BaCa3Mn4F16 (Cm); PBE+U; unit-cell volume (48 atoms): 727.2 Å³
PtGeS3 (C2/m); r2SCAN+rVV10; unit cell volume (20 atoms): 431.8 Å³; volume per atom: 21.59 Å³